First-principles data

1. WTi4 intermetallic in C2/m, No. 12: DFT-r2SCAN mean distance from the Ti site to its 8 nearest neighbours 2.825 Å